{"formula": "VSe2/1L-Sb2Te3 junction", "xc": "r2SCAN+rVV10", "work of adhesion W_adh for rigid separation [J/m²]": 0.290, "interfacial spacing [Å]": 3.42, "contact work function [eV]": 5.23, "vacuum level with the sheet relative to that without it [eV]": -0.366}